Formula, Symmetry, System, Theory, Remark, Result
kesterite Ag2ZnGeSe4, -, -, GGA-PBEsol, doubtful, calculated largest gap near EF 0.404 eV
Zn2BiSbO6, R-3, -, WC, -, calculated largest gap near EF 2.208 eV; calculated HOMO-LUMO gap 2.208 eV
LaY2Sc3O9, #1, "Ca on the Y site (site 1 of 2), 1 in 4", r²SCAN0, -, calculated largest gap near EF 3.329 eV; calculated HOMO-LUMO gap 2.656 eV; net spin magnetic moment per cell 1 μ_B; largest on-site spin moment 0.674 μ_B
K2BaMgP2O8, P-3m1, "Bi substituting for P, 1 in 6", GGA-PBEsol, -, calculated largest gap near EF 3.272 eV; calculated HOMO-LUMO gap 2.010 eV